{"compound": "VSn₂Br₆", "space_group": "P2₁/c", "method": "r2SCAN+U+rVV10", "electron density of states mass [m_e]": 1.5, "effective density of conduction states at 300 K [per cm³]": 4.5e+19, "distance to the next conduction band of its spin [eV]": 0.00, "distance to the conduction bottom of the other spin [eV]": 0.06, "hole mass [m_e]": 8.7, "hole density of states mass [m_e]": 11}
{"compound": "beta-BeO", "method": "r²SCAN", "electron density of states mass [m_e]": 0.58, "effective density of conduction states at 300 K [per cm³]": 1.1e+19, "distance to the next conduction band [eV]": 3.45, "hole mass [m_e]": 1.7, "hole density of states mass [m_e]": 3.6, "effective density of valence states at 300 K [per cm³]": 1.7e+20}
{"compound": "CrMgCa₂N₄", "space_group": "Pmn2₁", "method": "r²SCAN", "electron density of states mass [m_e]": 5.3, "effective density of conduction states at 300 K [per cm³]": 3e+20, "distance to the next conduction band [eV]": 0.06, "hole mass [m_e]": 2.2, "hole density of states mass [m_e]": 2.3, "effective density of valence states at 300 K [per cm³]": 8.6e+19}
{"compound": "C₁₅H₁₇AuBrN₅", "space_group": "P1̄", "method": "r2SCAN+rVV10", "electron density of states mass [m_e]": 3.8, "effective density of conduction states at 300 K [per cm³]": 1.9e+20, "distance to the next conduction band [eV]": 0.37, "hole mass [m_e]": 3.4, "hole density of states mass [m_e]": 3.9, "effective density of valence states at 300 K [per cm³]": 1.9e+20}